AsC2Cr4Zn (space group P-6m2)
functional: r²SCAN
states at the Fermi level per eV per atom of its element (Cr 3d): 0.48
states at the Fermi level per eV per atom of its element (Zn 3d): 0.004
states at the Fermi level per eV per atom of its element (C 2p): 0.12
states at the Fermi level per eV per atom of its element (As 4s): 0.037
states at the Fermi level per eV per atom of its element (As 4p): 0.27

NiRh2Zn3 (space group P-3m1)
functional: r²SCAN
states at the Fermi level per eV per atom of its element (Ni 3d): 0.53
states at the Fermi level per eV per atom of its element (Rh 4d): 0.64
states at the Fermi level per eV per atom of its element (Zn 3d): 0.016

Ba2NbS4 (space group I4/mmm)
functional: r2SCAN+rVV10
states at the Fermi level per eV per atom of its element (Ba 5d): 0.075
states at the Fermi level per eV per atom of its element (Nb 4d): 1.29
states at the Fermi level per eV per atom of its element (S 3p): 0.12

AlNbZr (space group I4/mmm)
functional: r²SCAN
states at the Fermi level per eV per atom of its element (Zr 4d): 1.22
states at the Fermi level per eV per atom of its element (Nb 4d): 1.05
states at the Fermi level per eV per atom of its element (Al 3p): 0.21

Bi2Cu2O4S2Sc (space group I4/mmm)
functional: r2SCAN+rVV10
states at the Fermi level per eV per atom of its element (Bi 6s): 0.027
states at the Fermi level per eV per atom of its element (Bi 6p): 0.018
states at the Fermi level per eV per atom of its element (Cu 3d): 0.48
states at the Fermi level per eV per atom of its element (Sc 3d): 0.007
states at the Fermi level per eV per atom of its element (O 2p): 0.025
states at the Fermi level per eV per atom of its element (S 3p): 0.62

Sc5NiIr4 (space group P4/mmm)
functional: r²SCAN
states at the Fermi level per eV per atom of its element (Sc 3d): 0.20
states at the Fermi level per eV per atom of its element (Ni 3d): 0.48
states at the Fermi level per eV per atom of its element (Ir 5d): 0.18

Ni4Pd2V (space group P1)
functional: r²SCAN
states at the Fermi level per eV per atom of its element (V 3d): 1.15
states at the Fermi level per eV per atom of its element (Ni 3d): 1.04
states at the Fermi level per eV per atom of its element (Pd 4d): 0.49

ZrNiB4 (space group Cmmm)
functional: r²SCAN
states at the Fermi level per eV per atom of its element (Zr 4d): 0.34
states at the Fermi level per eV per atom of its element (Ni 3d): 0.72
states at the Fermi level per eV per atom of its element (B 2p): 0.15

La5Cu2Au5 (space group C2/m)
functional: r²SCAN
states at the Fermi level per eV per atom of its element (La 5d): 0.93
states at the Fermi level per eV per atom of its element (La 4f): 0.11
states at the Fermi level per eV per atom of its element (Cu 3d): 0.050
states at the Fermi level per eV per atom of its element (Au 5d): 0.058

CoCu3Ge4La2 (space group P-4m2)
functional: r²SCAN
states at the Fermi level per eV per atom of its element (La 5d): 0.53
states at the Fermi level per eV per atom of its element (La 4f): 0.090
states at the Fermi level per eV per atom of its element (Co 3d): 0.73
states at the Fermi level per eV per atom of its element (Cu 3d): 0.10
states at the Fermi level per eV per atom of its element (Ge 4s): 0.042
states at the Fermi level per eV per atom of its element (Ge 4p): 0.30

Au3Bi2Sn (space group Cmcm)
functional: r2SCAN+rVV10
states at the Fermi level per eV per atom of its element (Au 5d): 0.097
states at the Fermi level per eV per atom of its element (Sn 5s): 0.071
states at the Fermi level per eV per atom of its element (Sn 5p): 0.54
states at the Fermi level per eV per atom of its element (Bi 6s): 0.025
states at the Fermi level per eV per atom of its element (Bi 6p): 0.54

Ag3Zn8 (space group C2/m)
functional: r²SCAN
states at the Fermi level per eV per atom of its element (Ag 4d): 0.033
states at the Fermi level per eV per atom of its element (Zn 3d): 0.004

Sr2Au3Al6 (space group P-62m)
functional: r²SCAN
states at the Fermi level per eV per atom of its element (Sr 4d): 0.34
states at the Fermi level per eV per atom of its element (Au 5d): 0.071
states at the Fermi level per eV per atom of its element (Al 3p): 0.37

Br4KORe (space group C2/m)
functional: r2SCAN+rVV10
states at the Fermi level per eV per atom of its element (Re 5d): 0.28
states at the Fermi level per eV per atom of its element (O 2p): 0.14
states at the Fermi level per eV per atom of its element (Br 4p): 0.014

Ca2Ge2Sb (space group P4/mbm)
functional: r2SCAN+rVV10
states at the Fermi level per eV per atom of its element (Ca 3d): 0.14
states at the Fermi level per eV per atom of its element (Ge 4s): 0.029
states at the Fermi level per eV per atom of its element (Ge 4p): 0.23
states at the Fermi level per eV per atom of its element (Sb 5s): 0.049
states at the Fermi level per eV per atom of its element (Sb 5p): 0.20

RhSe2Ti6 (space group P-62m)
functional: r²SCAN
states at the Fermi level per eV per atom of its element (Ti 3d): 0.76
states at the Fermi level per eV per atom of its element (Rh 4d): 0.25
states at the Fermi level per eV per atom of its element (Se 4p): 0.033

Y2CoPt (space group Pmc21)
functional: r²SCAN
states at the Fermi level per eV per atom of its element (Y 4d): 0.57
states at the Fermi level per eV per atom of its element (Co 3d): 0.54
states at the Fermi level per eV per atom of its element (Pt 5d): 0.13

Rb2Mn2US6 (space group C2/m)
functional: r2SCAN+rVV10
states at the Fermi level per eV per atom of its element (Mn 3d): 0.24
states at the Fermi level per eV per atom of its element (U 6d): 0.020
states at the Fermi level per eV per atom of its element (U 5f): 0.15
states at the Fermi level per eV per atom of its element (S 3p): 0.16

AsNiSr (space group P63/mmc)
functional: r²SCAN
states at the Fermi level per eV per atom of its element (Sr 4d): 0.24
states at the Fermi level per eV per atom of its element (Ni 3d): 1.19
states at the Fermi level per eV per atom of its element (As 4s): 0.017
states at the Fermi level per eV per atom of its element (As 4p): 0.54

Al3La2Rh2 (space group C2/m)
functional: r²SCAN
states at the Fermi level per eV per atom of its element (La 5d): 0.80
states at the Fermi level per eV per atom of its element (La 4f): 0.081
states at the Fermi level per eV per atom of its element (Rh 4d): 0.38
states at the Fermi level per eV per atom of its element (Al 3p): 0.39

tetragonal mercury monoxide
functional: r²SCAN
states at the Fermi level per eV per atom of its element (Hg 5d): 0.089
states at the Fermi level per eV per atom of its element (O 2p): 0.33

Ga6ScY (space group P-6m2)
functional: r²SCAN
states at the Fermi level per eV per atom of its element (Y 4d): 0.36
states at the Fermi level per eV per atom of its element (Sc 3d): 0.55
states at the Fermi level per eV per atom of its element (Ga 4s): 0.034
states at the Fermi level per eV per atom of its element (Ga 4p): 0.17

AgCa4Zn3 (space group Pmm2)
functional: r²SCAN
states at the Fermi level per eV per atom of its element (Ca 3d): 0.67
states at the Fermi level per eV per atom of its element (Ag 4d): 0.026
states at the Fermi level per eV per atom of its element (Zn 3d): 0.005

Ag2Au8Ga (space group C2/m)
functional: r²SCAN
states at the Fermi level per eV per atom of its element (Ag 4d): 0.050
states at the Fermi level per eV per atom of its element (Au 5d): 0.080
states at the Fermi level per eV per atom of its element (Ga 4s): 0.19
states at the Fermi level per eV per atom of its element (Ga 4p): 0.37